Computed values

| compound | symmetry | functional | distance to the next valence band [eV] |
|---|---|---|---|
| Tb$_{2}$HfS$_{5}$ | Pnma | r2SCAN | 0.13 |
| Ru2SbAs3 | Pm | r2SCAN | 0.28 |
| Sc$_{2}$UO$_{6}$ | P4$_{2}$/mnm | r2SCAN | 0.12 |
| PbRhIO$_{6}$ | P312 | r2SCAN | 0.15 |
| KLiSO$_{4}$ | Pna2$_{1}$ | r2SCAN | 0.00 |
| C$_{13}$H$_{12}$ClN$_{3}$O$_{3}$S | P-1 | r2SCAN+rVV10 | 0.07 |
| CdIn$_{2}$GeN$_{4}$ | I-42m | r2SCAN | 0.09 |
| C$_{17}$H$_{11}$IN$_{6}$ | Cc | r2SCAN+rVV10 | 0.00 |
| CuIn$_{5}$S$_{8}$ | P-42m | r2SCAN | 0.00 |
| PaNbO$_{5}$ | P222$_{1}$ | r2SCAN | 0.17 |
| RhP$_{3}$O$_{9}$ | Cc | r2SCAN | 0.07 |
| C$_{18}$H$_{28}$Cl$_{4}$N$_{4}$O$_{10}$S$_{2}$Zn | P-1 | r2SCAN+rVV10 | 0.03 |
| KPt$_{2}$S$_{3}$ | R-3m | r2SCAN | 0.21 |
| ordered Rb$_{0.8}$Li$_{0.2}$I | R-3m | r2SCAN+rVV10 | 0.06 |
| Ra2InNbO6 | Fm-3m | r2SCAN | 0.00 |
| RhI$_{3}$ | R-3 | r2SCAN+rVV10 | 0.08 |
| Rb$_{3}$Pb$_{2}$Br$_{2}$Cl$_{5}$ | I4/mmm | r2SCAN+rVV10 | 0.34 |
| Ca$_{3}$Bi$_{2}$ | P-3m1 | r2SCAN+rVV10 | 0.84 |
| C$_{6}$H$_{8}$AgIN$_{2}$ | P-1 | r2SCAN+rVV10 | 0.20 |
| Sr4Nb2O9 | P1 | r2SCAN | 0.05 |
| La$_{2}$ScAlO$_{6}$ | P2$_{1}$/c | r2SCAN | 0.01 |
| C$_{16}$H$_{20}$O$_{3}$ | P-1 | r2SCAN+rVV10 | 0.16 |
| α-Y$_{2}$Si$_{2}$O$_{7}$ | P-1 | r2SCAN | 0.06 |
| YMoN3 | Cmcm | r2SCAN | 0.37 |
| Li$_{3}$Sc(BO$_{3}$)$_{2}$ | P2$_{1}$/c | r2SCAN | 0.00 |
| Cu$_{3}$AuS$_{2}$ | R-3m | r2SCAN | 0.00 |
| GaC$_{5}$NH$_{5}$I$_{3}$ | P-1 | r2SCAN+rVV10 | 0.01 |
| RbAuSiH$_{6}$ | P1 | r2SCAN | 0.17 |
| BaMgBiI | R-3m | r2SCAN+rVV10 | 0.00 |
| Fr$_{2}$Na$_{3}$Cl$_{5}$ | Immm | r2SCAN+rVV10 | 0.01 |
| FrKAuSb | P21/m | r2SCAN+rVV10 | 0.86 |
| Na$_{3}$Pm$_{2}$YSe$_{6}$ | C2/m | r2SCAN+rVV10 | 0.00 |